Computed values

With r²SCAN, we obtain for CdZn₄Se₄S in Imm2, No. 44 an electron-phonon contribution to the band gap temperature coefficient at 300 K (fixed lattice) of -0.37 meV/K, a band gap ZPR at fixed lattice parameters of -69 meV and a vibrational correction to the static bandgap at 300 K without lattice expansion of -152 meV.
Calculations on ZnIr₂S₄ in Fd3̄m, No. 227 with r²SCAN yield a temperature derivative of the energy gap at 300 K of -0.35 meV/K, a zero-point motion correction to the bandgap of -61 meV, a band-gap renormalisation ΔEg at T = 300 K of -130 meV, a thermal shift of the energy gap on going from 0 to 300 K of -69 meV and an average high-frequency dielectric constant ε∞ of 10.50.